compound, symmetry, case, functional, remark, result
InGaS3, Cmc21, S on In's site, r²SCAN+rVV10 with HSE06 band edges, -, emission linewidth at 300 K for electron capture by the 0 charge state 0.46 eV
CaGa2O4, P21/c, "N(O) center, 4e (0.14, 0.74, 0.07)", r²SCAN with HSE06 band edges, -, PL band width W(300 K) for hole capture by the -1 state 0.65 eV
Ti3W(PO4)6, R3, "Cl(O) center, at (0.18, 0.72, 0.83) on the 9b Wyckoff position", r²SCAN with HSE06 band edges, further charges may be stable, PL band width W(300 K) for hole capture by the 0 state 0.73 eV
Al4CO4, Cmc21, B(C) center, r²SCAN with HSE06 band edges, further charges may be stable, PL band width W(300 K) for hole capture by the -1 state 0.66 eV
Ba2GeO4, P21/c, "Vac(Ba) center, 4e (0.32, 0.66, 0.58)", r²SCAN with HSE06 band edges, -, emission linewidth at 300 K for electron capture by the -1 charge state 0.69 eV
CaAl2O4, P21/m, Vac(Ca) center, r²SCAN with HSE06 band edges, -, emission linewidth at 300 K for electron capture by the -1 charge state 0.76 eV
ThNF, R-3m, interstitial N, r²SCAN with HSE06 band edges, -, emission linewidth at 300 K for electron capture by the 0 charge state 0.67 eV
ZnTe, -, Mo(i) center, r²SCAN+rVV10 with HSE06 band edges, -, PL band width W(300 K) for hole capture by the 0 state 0.24 eV
thortveitite (Sc2Si2O7), -, Sc(Si) center, r²SCAN with HSE06 band edges, -, emission linewidth at 300 K for electron capture by the 0 charge state 0.66 eV
columbite TiO2, -, Al(Ti) center, r²SCAN with HSE06 band edges, -, emission linewidth at 300 K for electron capture by the 0 charge state 0.66 eV
AgNb3O8, Ibam, "Co(Nb) center, Wyckoff 8j, x = 0.24, y = 0.23, z = 0", r²SCAN with HSE06 band edges, further charges may be stable, emission linewidth at 300 K for electron capture by the -1 charge state 0.50 eV
GeSeS, P21/c, F(Se) center, r²SCAN+rVV10 with HSE06 band edges, -, PL band width W(300 K) for hole capture by the -1 state 0.40 eV
Bi3Ga5O12, Ia-3d, "substitutional vanadium impurity at the Ga site, 24d site (0.38, 0, 0.25)", r²SCAN with HSE06 band edges, further charges may be stable, PL band width W(300 K) for hole capture by the +1 state 0.70 eV
ordered InAs0.5P0.5, P-4m2, Vac(As) center, r²SCAN+rVV10 with HSE06 band edges, further charges may be stable, PL band width W(300 K) for hole capture by the -1 state 0.25 eV
A-type Dy2O3, -, Ca(Dy) center, r²SCAN with HSE06 band edges, -, emission linewidth at 300 K for electron capture by the 0 charge state 0.61 eV
orthorhombic As2O5, -, "Vac(O) center, on the 4a site, fractional coordinates 0.1, 0.32, 0.54", r²SCAN with HSE06 band edges, -, PL band width W(300 K) for hole capture by the +1 state 0.80 eV
α-Ga2O3, R-3c, Al(Ga) center, r²SCAN with HSE06 band edges, -, emission linewidth at 300 K for electron capture by the +1 charge state 0.72 eV
Ca3(BO3)2, R-3c, Vac(Ca) center, r²SCAN with HSE06 band edges, further charges may be stable, emission linewidth at 300 K for electron capture by the -1 charge state 0.82 eV
Y6SeO12, R-3, Ca on Y's site, r²SCAN with HSE06 band edges, -, emission linewidth at 300 K for electron capture by the 0 charge state 0.66 eV
reidite (ZrSiO4), I41/a, Ce(Zr) center, r²SCAN with HSE06 band edges, -, PL band width W(300 K) for hole capture by the -1 state 0.63 eV
ScSb3Te6, R-3m, Vac(Sc) center, r²SCAN+rVV10 with HSE06 band edges, -, PL band width W(300 K) for hole capture by the 0 state 0.27 eV
Al7BN8, Cm, "substitutional vanadium impurity at the Al site, at (0.34, 0.24, 0.17) on the 4b Wyckoff position", r²SCAN with HSE06 band edges, -, PL band width W(300 K) for hole capture by the 0 state 0.64 eV
Zn2P2S6, C2/m, Vac(P) center, r²SCAN+rVV10 with HSE06 band edges, -, PL band width W(300 K) for hole capture by the -3 state 0.28 eV
Ge4Se9, Pca21, "I(Se) center, on the 4a site, fractional coordinates 0.15, 0.3, 0.09", HSE06 hybrid DFT, -, PL band width W(300 K) for hole capture by the 0 state 0.46 eV